Calculated properties

Within DFT-HSE06, Sr₂RuC₁₈H₁₈Br₂Cl₄ in P1̄ is found to have a computed band gap with spin-orbit coupling of 2.44 eV.

Y3NiTe in C2/m was studied in r2SCAN+rVV10, where its computed band gap with spin-orbit coupling equals 0.00 eV.

V₄W₅Mo₄ in C2/m was studied in DFT-r2SCAN, where its computed band gap with spin-orbit coupling equals 0.00 eV.

Within DFT-HSE06, TaRuP in Pnma is found to have a computed band gap with spin-orbit coupling of 0.00 eV.

Within DFT-HSE06, Rb4Mg3SnCl12 in Im-3m is found to have a computed band gap with spin-orbit coupling of 4.44 eV.

La₂PdI₂ in R3̄m was studied in DFT-HSE06, where its computed band gap with spin-orbit coupling equals 0.00 eV.

Within r2SCAN+rVV10, K₂PaU₂S₆ in C2/m is found to have a computed band gap with spin-orbit coupling of 0.00 eV.

Within DFT-r2SCAN, Sr₂Ir₁₂Si₇ in P3̄ is found to have a computed band gap with spin-orbit coupling of 0.00 eV.